r2SCAN+rVV10 run on Na2EuMgSb2 (Pmc21), Mössbauer hyperfine parameters of 151Eu finished: isomer shift against EuF3 (Eu) = -10.9 mm/s, quadrupole coupling (Eu) = 7.70 mm/s, field gradient Vzz (Eu) = 6.12 ×10²¹ V/m², field gradient's asymmetry (Eu) = 0.43